DFT results

| Compound | Space group | Theory | Remark | Result |
|---|---|---|---|---|
| CaSrNF | R3m, No. 160 | PBEsol | - | unit cell volume (hexagonal axes, 12 atoms) 201.7 Å³; volume per atom 16.81 Å³ |
| L12 Ti3Al | - | PBEsol | - | unit cell volume 64.20 Å³; number of formula units Z 1 |
| RbCdAsF6 | P312 | SevenNet-0 (machine-learned potential) | - | unit cell volume (9 atoms) 176.6 Å³ |
| GeSe2 | I-42d, No. 122 | LDA | doubtful: it relaxed to a cell whose proportions differ from the given one's by over 8% | unit cell volume 302.6 Å³; number of atoms in the cell 12 |
| ZrN | P6_3/mmc, No. 194 | PBEsol | - | unit cell volume 49.10 Å³; number of atoms in the cell 4 |
| Cd2LaS3 | P-3m1, No. 164 | PET-OMat-S (machine-learned potential) | doubtful: it relaxed to a cell whose proportions differ from the given one's by over 8% | unit cell volume (Z = 1) 147.4 Å³ |
| monoclinic ZrO2 | P2_1/c, No. 14 | PBE | - | unit cell volume 144.2 Å³; number of atoms in the cell 12 |
| CoFeF6 | P2_1/c, No. 14 | r2SCAN | - | unit cell volume (Z = 2) 198.2 Å³ |
| rock-salt YSe | Fm-3m, No. 225 | LDA | - | unit cell volume (8 atoms) 181.0 Å³; volume per atom 22.62 Å³ |
| LiScHf2O6 | Pmm2 | PBEsol | - | unit cell volume 135.3 Å³; number of atoms in the cell 10 |
| MgScPt | I4mm | optPBE-vdW | - | unit cell volume 113.5 Å³; number of atoms in the cell 6; volume per atom 18.92 Å³ |
| La4O3 | I4/mmm | OFR2 | - | unit cell volume 269.7 Å³; number of atoms in the cell 14 |
| AlNbO3 | Pmn2_1, No. 31 | r2SCAN | - | unit cell volume (Z = 2) 109.0 Å³; volume per atom 10.90 Å³ |
| HfSnS2Se2 | Pm, No. 6 | SevenNet-0+D3(BJ) (machine-learned potential) | - | unit cell volume 138.2 Å³; number of formula units Z 1; volume per atom 23.04 Å³ |
| BaAuN | C2/m, No. 12 | r2SCAN+rVV10 | - | unit cell volume 285.6 Å³; number of formula units Z 4 |
| NaAuZn2Sn | I4mm | PBEsol | - | unit cell volume 202.1 Å³; number of atoms in the cell 10; volume per atom 20.21 Å³ |